r²SCAN run on triclinic BaAg(SeO₄)₂ in No. 2 finished: gap slope with pressure = -3.2 meV/GPa, calculated gap slope with log volume = 0.14 eV, log moment slope with log volume = 0.07, hydrostatic bulk modulus = 43.1 GPa
r2SCAN+U+rVV10 run on triclinic C₄H₁₇MnN₃O₁₀S in No. 2 finished: magnetisation = 0.18 T
r2SCAN+rVV10 run on monoclinic KIn₅Se₈ in No. 12 finished: electrons per atom (filled shells, K 3p) = 6.0, band centre from the valence band top (filled shells, K 3p) = -13.81 eV, electrons per atom (filled shells, In 5s) = 1.0, band centre from the valence band top (filled shells, In 5s) = -5.59 eV, electrons per atom (filled shells, In 5p) = 1.6, electrons per atom (filled shells, Se 4p) = 4.6
r²SCAN run on orthorhombic V₆Mo₅Ge in No. 71 finished: shear modulus = 82.6 GPa, Young's modulus = 221 GPa, Poisson ratio = 0.34, density = 8.35 g/cm³, hydrostatic bulk modulus = 226 GPa, universal anisotropy index = 0.20